First-principles data

formula & space group & system & method & result \\
\hline
InSnF₃ & Cm & - & HSE & calculated energy band gap 2.47 eV \\
delafossite AgCrO₂ & R-3m & temperature: 300 K & r2SCAN+U & 50% thermal conductivity accumulation frequency at 100 nm grain size 169 cm-1; 90% thermal conductivity accumulation frequency at 100 nm grain size 333 cm-1 \\
HfCoGe & Pnma & (010) in-plane biaxial strain of +4.5% & GGA-PBEsol & electronic DOS in a window of about ±0.4 eV centered on the Fermi energy 0.757 states/eV per atom; strain energy 43.86 meV atom⁻¹; ⟨σ∥⟩ (tension positive) 9.730 GPa \\
Ca₂Cu₃Si₅ & Ibam & - & r²SCAN & calculated energy band gap 0.00 eV \\